{"formula": "Sr₇Hf(BO₃)₆", "sg": "R-3", "xc": "derived from the RPA on formation and cohesion (on r²SCAN's orbitals)", "ΔEf per O atom (RPA) [eV]": -5.63}